Calculated properties

compound	space group	case	method	phonon frequency at 50% of cumulative κ_lat (grain size 100 nm) [cm^-1]	phonon frequency at 90% of cumulative κ_lat (grain size 100 nm) [cm^-1]
monoclinic AuRbCsSb	P2₁/m	temperature: 300 K	r2SCAN+rVV10	22	64
BaSi4O9	P321	at 300 K	r2SCAN meta-GGA	145	442
Gd7LuO12	I212121	at 600 K	r2SCAN meta-GGA	56	131
cubic TiCa₆O₈	Fm-3m	temperature: 600 K	r2SCAN meta-GGA	103	265
cubic Sn₂Ca₆NH	Fm-3m	temperature: 300 K	r2SCAN meta-GGA	68	181
tetragonal LaOF	-	temperature: 600 K	r2SCAN meta-GGA	100	347
vacancy-ordered double perovskite SnCs₂Br₆	Fm-3m	temperature: 300 K	r2SCAN+rVV10	28	104
BaTb2S4	Pnma	at 600 K	r2SCAN+rVV10	51	109